Calculated properties

r²SCAN predicts that Rh3In2S2 (R-3m) has a net magnetization of 0.00 μ_B/atom. PBEsol gives tetragonal Ti2ReB2 (P4/mbm, No. 127) a phonon-limited resistivity along the most conductive direction at room temperature of 5.43 μΩ cm, a resistivity anisotropy ρ_max/ρ_min of 3.11, a resistivity due to phonon scattering at 77 K, calculated with Ziman's formula of 0.50 μΩ cm, a temperature coefficient of the phonon-limited resistivity at room temperature of 0.468 % per K, a Drude scattering time τ at room temperature of 31.0 fs and a plasma frequency (PBEsol) of 3.99 eV. PBEsol gives rhombohedral ordered Sc0.5In0.5N (R-3m, No. 166) (+5.4% shear, axes [0001] and [1-100]) a Hill shear modulus of 110.1 GPa, a Young's modulus E in the Hill approximation of 277.7 GPa, a strain-induced change in total energy of 9.106 meV/atom, a τ of 4.561 GPa and a Voigt-Reuss-Hill Poisson ratio ν_VRH of 0.261. PBEsol gives WVC2 (P-6m2) an electrical resistivity at 300 K of 40.7 μΩ cm. PBE force theorem, Monte Carlo gives orthorhombic Mn5P2Se2 (Pccm, No. 49) (transition: Néel) a T_N (magnetic force theorem) of 616 K. r2SCAN with the coupling to phonons gives Nb2GeB2 (P63/mmc) a r2SCAN Sommerfeld coefficient of 5.42 mJ/(mol K²). r²SCAN gives Cs2Nb3TcO12 (R3m) a volume of 16.0 Å3/atom. r2SCAN+rVV10 gives double perovskite Sr2ZnTeO6 (I4/m, No. 87) an enthalpy of formation of -2.31 eV per atom. HSE06 gives LiIn(CO3)2 (C2/c) a volume of 10.8 Å3/atom. PBEsol predicts that antifluorite dilithium sulfide has a lowest optical phonon frequency at Γ (imaginary shown as negative) of 338.0 1/cm, an average lattice thermal conductivity at room temperature of 13.44 W/(m·K) and a direction-averaged lattice contribution to the thermal conductivity at room temperature with every element isotopically pure of 14.01 W/(m·K). r2SCAN+U predicts that FrCoFeO4 (F-43m) has a volume of 20.5 Å3/atom. revPBE gives hexagonal ZrNbN2 (P-6m2, No. 187) a volume of 11.6 Å3/atom.